| formula | space group | functional | result |
|---|---|---|---|
| ordered Hf0.5Ti0.5O2 | P2/c, No. 13 | LDA | unit cell volume (12 atoms) 147.7 Å³; volume per atom 12.31 Å³ |
| YInHf2O7 | Imma | r²SCAN | volume of the unit cell 561.7 Å³; number of formula units Z 4 |